| compound | space group | functional | result |
|---|---|---|---|
| TiPt<sub>9</sub>Zn<sub>2</sub> | P4/mmm, No. 123 | r2SCAN | unscreened Drude plasma frequency ħω_p 4.68 eV; minimum principal-axis bare plasma energy ħω_p,min 4.05 eV; solar-weighted absorptance of an optically thick sample 35 %; luminous transmittance of a 10 nm thick film 10 %; spectral width of the hyperbolic regime 0.00 eV; avg. Im ε<sub>inter</sub> for λ from 800 to 2500 nm 38 |
| TiW<sub>2</sub> | Fmmm, No. 69 | r2SCAN | unscreened Drude plasma frequency ħω_p 6.23 eV; minimum principal-axis bare plasma energy ħω_p,min 5.76 eV; lowest volume plasmon energy E<sub>p</sub> 15.49 eV; LSPR quality factor −ε′/ε″ (λ = 633 nm) 0.05; solar-weighted absorptance of an optically thick sample 38 %; luminous transmittance of a 10 nm thick film 21 % |
| La<sub>3</sub>Ga<sub>4</sub>Si<sub>4</sub> | C2/m, No. 12 | r2SCAN | unscreened Drude plasma frequency ħω_p 4.27 eV; minimum principal-axis bare plasma energy ħω_p,min 2.57 eV; lowest volume plasmon energy E<sub>p</sub> 14.02 eV; LSPR quality factor −ε′/ε″ (λ = 633 nm) 0.11; solar-weighted absorptance of an optically thick sample 39 %; luminous transmittance of a 10 nm thick film 24 % |
| Ni<sub>2</sub>RhGa<sub>3</sub> | P4/mmm, No. 123 | r2SCAN | unscreened Drude plasma frequency ħω_p 5.59 eV; minimum principal-axis bare plasma energy ħω_p,min 5.05 eV; lowest volume plasmon energy E<sub>p</sub> 18.56 eV; LSPR quality factor −ε′/ε″ (λ = 633 nm) 0.03; solar-weighted absorptance of an optically thick sample 41 %; luminous transmittance of a 10 nm thick film 34 % |
| CaRh3Si2 | P6/mmm | r2SCAN | unscreened Drude plasma frequency ħω_p 5.80 eV; minimum principal-axis bare plasma energy ħω_p,min 3.26 eV; lowest volume plasmon energy E<sub>p</sub> 18.72 eV; LSPR quality factor −ε′/ε″ (λ = 633 nm) 0.28; solar-weighted absorptance of an optically thick sample 38 %; luminous transmittance of a 10 nm thick film 29 % |
| Sr<sub>2</sub>AgGe | P2<sub>1</sub>/m, No. 11 | r2SCAN | unscreened Drude plasma frequency ħω_p 2.32 eV; minimum principal-axis bare plasma energy ħω_p,min 1.56 eV; lowest volume plasmon energy E<sub>p</sub> 10.85 eV; LSPR quality factor −ε′/ε″ (λ = 633 nm) 0.17; solar-weighted absorptance of an optically thick sample 53 %; luminous transmittance of a 10 nm thick film 38 % |
| BaGeP | P2<sub>1</sub>/m, No. 11 | r2SCAN+rVV10 | unscreened Drude plasma frequency ħω_p 2.80 eV; minimum principal-axis bare plasma energy ħω_p,min 1.84 eV; lowest volume plasmon energy E<sub>p</sub> 11.44 eV; solar-weighted absorptance of an optically thick sample 67 %; luminous transmittance of a 10 nm thick film 49 %; spectral width of the hyperbolic regime 0.26 eV |
| Sc2Pt3Zn2 | C2/m | r2SCAN | unscreened Drude plasma frequency ħω_p 4.36 eV; minimum principal-axis bare plasma energy ħω_p,min 3.66 eV; lowest volume plasmon energy E<sub>p</sub> 11.67 eV; LSPR quality factor −ε′/ε″ (λ = 633 nm) 0.18; solar-weighted absorptance of an optically thick sample 43 %; luminous transmittance of a 10 nm thick film 29 % |